DFT results

Within r2SCAN+rVV10, the Al (110)/1L Sb2Te3 contact is found to have a Wad (unrelaxed) of 0.748 J m-2, a vertical separation dz at the interface of 2.517 Å and a WF of the contact of 4.113 eV. the Pd (111)/1L PtTe2 contact was studied in r2SCAN+rVV10, where its Wad (unrelaxed) equals 1.92 J m-2, its vertical separation dz at the interface equals 2.29 Å, its WF of the contact equals 5.36 eV and its vacuum-level shift ΔE_vac upon sheet adsorption equals -0.612 eV. monolayer PdSe2 on MoSi2(110) was studied in r2SCAN+rVV10 (remark: the sheet didn't stay whole), where its Wad (unrelaxed) equals 2.123 J m-2, its vertical separation dz at the interface equals 2.59 Å, its WF of the contact equals 4.171 eV and its vacuum-level shift ΔE_vac upon sheet adsorption equals 0.780 eV. Within r2SCAN+rVV10, the VN (100)/1L HfSe2 contact is found to have a Wad (unrelaxed) of 0.569 J m-2, a vertical separation dz at the interface of 3.03 Å, a WF of the contact of 3.80 eV and a vacuum-level shift ΔE_vac upon sheet adsorption of 1.12 eV. the ZrN (100)/1L ZrSe3 contact was studied in r2SCAN+rVV10 (remark: the sheet didn't stay whole), where its Wad (unrelaxed) equals 2.500 J m-2, its vertical separation dz at the interface equals 2.726 Å, its WF of the contact equals 2.192 eV and its vacuum-level shift ΔE_vac upon sheet adsorption equals 2.927 eV. the TaS2/1L arsenene contact was studied in r2SCAN+rVV10, where its Wad (unrelaxed) equals 0.281 J m-2, its vertical separation dz at the interface equals 3.29 Å, its WF of the contact equals 6.110 eV and its vacuum-level shift ΔE_vac upon sheet adsorption equals -0.600 eV. the Cr (110)/1L WSi2N4 contact was studied in r2SCAN+rVV10, where its Wad (unrelaxed) equals 0.929 J m-2, its vertical separation dz at the interface equals 2.196 Å, its WF of the contact equals 5.061 eV and its vacuum-level shift ΔE_vac upon sheet adsorption equals -1.752 eV. the PtTe2/1L SnSe contact was studied in r2SCAN+rVV10, where its Wad (unrelaxed) equals 0.383 J m-2, its vertical separation dz at the interface equals 3.231 Å, its WF of the contact equals 4.394 eV and its vacuum-level shift ΔE_vac upon sheet adsorption equals -0.124 eV.